crystal & symmetry & functional & volume of the conventional unit cell (hexagonal axes, 24 atoms) [Å³] \\
\hline
MgRuF6 & R-3 & r2SCAN & 300.5 \\